DFT results

r²SCAN predicts that Rb4Sr4AsPBi2 (space group I4mm, #107) has a volume of the unit cell of 1036 Å³ and a number of formula units Z of 2.
SG4 predicts that PtS (space group P42/mmc, #131) has a volume of the unit cell (Z = 2) of 72.83 Å³.
r²SCAN gives Ti4Fe2As3 (space group Amm2) a volume of the unit cell (18 atoms) of 263.3 Å³ and a volume per atom of 14.63 Å³.
rVV10 predicts that C7H3F2Bi (space group P21/m, #11) has a volume of the unit cell of 347.4 Å³ and a number of atoms in the cell of 26.
r2SCAN+U predicts that KFeCr2O7(O2) (space group P21/m) has a volume of the unit cell of 391.3 Å³, a number of atoms in the cell of 26 and a volume per atom of 15.05 Å³.
r²SCAN gives Al7C3N3 (space group P63mc, #186) a volume of the unit cell (26 atoms) of 286.8 Å³.
OFR2 predicts that Sn5C (space group I-4m2) has a volume of the unit cell (Z = 2) of 331.1 Å³.
r²SCAN gives PtNiGa (space group P63/mmc, #194) a volume of the unit cell of 78.85 Å³ and a number of formula units Z of 2.
GGA-PBEsol predicts that PbGe4S5 (space group I4/mmm, #139) has a volume of the unit cell (20 atoms) of 415.3 Å³.
r2SCAN+U predicts that CuNiVO4 (space group P4122, #91) has a volume of the unit cell (Z = 4) of 286.7 Å³.
r²SCAN predicts that L10 FePd (space group P4/mmm, #123) has a volume of the unit cell (2 atoms) of 27.42 Å³.
r²SCAN gives K3AuSn4 (space group Pmmn, #59) a volume of the unit cell of 583.7 Å³ and a number of atoms in the cell of 16.
GGA-PBEsol gives WP (space group P63mc, #186) a volume of the unit cell of 63.46 Å³, a number of formula units Z of 2 and a volume per atom of 15.86 Å³.
GGA-PBEsol predicts that GaAl5Sb5As (space group Pm, #6) has a volume of the unit cell of 337.4 Å³ and a number of formula units Z of 1.
SevenNet-l3i5 (machine-learned potential) gives GeO2 (space group P6422, #181) a volume of the unit cell (9 atoms) of 151.0 Å³.
GGA-PBEsol predicts that PbS2 (space group Fd-3m, #227) has a volume of the unit cell (Z = 16) of 1232 Å³.
rVV10 predicts that InSnGaF6 (space group P3, #143) has a volume of the unit cell of 146.1 Å³ and a number of atoms in the cell of 9.
PET-OMAD-S (machine-learned potential) gives Cd2SSe (space group P3m1, #156) a volume of the unit cell of 105.6 Å³, a number of formula units Z of 1 and a volume per atom of 26.40 Å³.
GGA-PBEsol predicts that Tl2SrPbBr6 (space group R3, #146) has a volume of the unit cell (hexagonal axes, 30 atoms) of 1126 Å³.
r2SCAN+U predicts that NaNi2NpO6 (space group R3, #146) has a volume of the unit cell (hexagonal axes, Z = 3) of 350.7 Å³.
r2SCAN+U gives FeTiF8 (space group C2/m, #12) a volume of the unit cell of 259.0 Å³, a number of formula units Z of 2 and a volume per atom of 12.95 Å³.
GGA-PBEsol predicts that Zn2SeTe (space group P-4m2, #115) has a volume of the unit cell (4 atoms) of 100.1 Å³ and a volume per atom of 25.01 Å³.
r2SCAN+rVV10 predicts that Hg2InSe (space group C2/m, #12) has a volume of the unit cell (16 atoms) of 455.4 Å³.
PET-OMAD-S+D3(BJ) (machine-learned potential) gives defect chalcopyrite CdGa2Se4 a volume of the unit cell of 336.8 Å³, a number of atoms in the cell of 14 and a volume per atom of 24.06 Å³.
r2SCAN+rVV10 predicts that LiPdIn2 (space group Fm-3m, #225) has a volume of the unit cell (16 atoms) of 277.0 Å³ and a volume per atom of 17.31 Å³.
HSE06 gives BaAg2SnTe4 (space group I222) a volume of the unit cell of 560.5 Å³ and a number of formula units Z of 2.
r²SCAN gives ScGaAlP3 (space group C222, #21) a volume of the unit cell (24 atoms) of 534.6 Å³ and a volume per atom of 22.28 Å³.
r²SCAN gives Zr3Bi2Sb (space group Cmcm, #63) a volume of the unit cell of 595.3 Å³, a number of formula units Z of 4 and a volume per atom of 24.81 Å³.
r²SCAN predicts that LiSc3S4 (space group Cmmm, #65) has a volume of the unit cell (16 atoms) of 281.8 Å³ and a volume per atom of 17.61 Å³.
r2SCAN+U+rVV10 predicts that MnB2I8 (space group C2/m) has a volume of the unit cell (Z = 2) of 799.0 Å³ and a volume per atom of 36.32 Å³.
SevenNet-l3i5 (machine-learned potential) gives La2Lu2SiGeO (space group I4mm, #107) a volume of the unit cell (Z = 2) of 324.8 Å³.
SevenNet-0 (machine-learned potential) gives Cs2TaF2Br4 (space group C2/m, #12) a volume of the unit cell of 646.0 Å³, a number of atoms in the cell of 18 and a volume per atom of 35.89 Å³.